First-principles data

HSE06 hybrid DFT gives Sr2SmAlO5 (Fmmm) (remark: 4f moments left out) a total magnetic moment of 0.00 μB/formula unit.
r²SCAN+rVV10 predicts that VPt2Se6 (C2/m) (remark: another spin order may be lower) has a total magnetic moment of 1.59 μB/formula unit.
DFT (PBE) predicts that Ce2O2Te (I4/mmm) has a total magnetic moment of 2.0 μB/formula unit.
r²SCAN+rVV10 gives KH4Cl5 (P4/nbm) a total magnetic moment of 0.00 μB/formula unit.
rev-vdW-DF2 predicts that LiNb2O4H (R-3m) has a total magnetic moment of 0.00 μB/formula unit.
r2SCAN meta-GGA predicts that EuNi2Ge2 (I4/mmm) has a total magnetic moment of 0.00 μB/formula unit.
r²SCANh gives CdGaPS (R3m) a total magnetic moment of 0.00 μB/formula unit.
LAK gives Fe2CoPtNi4 (Pmmm) (remark: another spin order may be lower) a total magnetic moment of 11.38 μB/formula unit.
r2SCAN meta-GGA predicts that Nb2Mn3Fe (C2) has a total magnetic moment of 0.00 μB/formula unit.
vdW-DF-cx predicts that MnFe2Ni (P3m1) (remark: another spin order may be lower) has a total magnetic moment of 8.89 μB/formula unit.
HSE06 hybrid DFT predicts that CaHf2O5 (P21/c) has a total magnetic moment of 0.00 μB/formula unit.
r2SCAN meta-GGA predicts that Y2Zr2N3 (C2/m) has a total magnetic moment of 0.00 μB/formula unit.
DFT (PBEsol) gives cubic NaWO3 a total magnetic moment of 0.00 μB/formula unit.
HSE06 hybrid DFT predicts that HfGeO4 (I41/a) has a total magnetic moment of 0.00 μB/formula unit.
DFT (PBEsol) gives Fe6Pd5Ni (Immm) a total magnetic moment of 19.40 μB/formula unit.
r2SCAN meta-GGA gives α-TiAu a total magnetic moment of 0.00 μB/formula unit.
PBEsol+SOC predicts that YbMn2Ge2 (I4/mmm) (remark: 4f moments left out; other calculations of this phase find no net moment) has a total magnetic moment of 3.96 μB/formula unit.
HSE06 hybrid DFT predicts that Cr5Ge3 (I4/mcm) (remark: in its own antiferromagnetic order) has a total magnetic moment of 0.00 μB/formula unit.
r²SCAN+rVV10 predicts that CaHgPoTe (Pmmm) has a total magnetic moment of 0.00 μB/formula unit.
r2SCAN meta-GGA predicts that TaRh3Al2 (P4/mmm) has a total magnetic moment of 0.00 μB/formula unit.
r2SCAN meta-GGA predicts that AcPt2Al3 (C2/m) has a total magnetic moment of 0.00 μB/formula unit.
r²SCAN+rVV10 predicts that Li5Al6F4 (P-3m1) has a total magnetic moment of 0.00 μB/formula unit.
r²SCAN+rVV10 gives BaMgSnBi (P4/nmm) a total magnetic moment of 0.00 μB/formula unit.
r²SCAN+U gives LiCeIn2Cl6 (C2/m) a total magnetic moment of 1.0 μB/formula unit.
r2SCAN meta-GGA predicts that Mn2Ni3Ga (C2/m) has a total magnetic moment of 9.51 μB/formula unit.
r²SCAN+rVV10 gives K2Cu(C2O4)2·4H2O (P21/c) a total magnetic moment of 1.00 μB/formula unit.
DFT (PBEsol) gives Ca2Cu2Cr2TeS5 (Pm) (remark: another spin order may be lower) a total magnetic moment of 6.0 μB/formula unit.
r2SCAN meta-GGA predicts that MnTcO4 (P2/c) has a total magnetic moment of 0.00 μB/formula unit.
r²SCAN+U predicts that CoGaNbO6 (Pna21) has a total magnetic moment of 0.00 μB/formula unit.
DFT (PBE) gives ThMn2Ni2Cu (P6/mmm) a total magnetic moment of 6.8 μB/formula unit.
HSE06 hybrid DFT predicts that Hf4CrN4 (I4/m) (remark: another spin order may be lower) has a total magnetic moment of 1.84 μB/formula unit.
r2SCAN meta-GGA gives WO3 (R3c) a total magnetic moment of 0.00 μB/formula unit.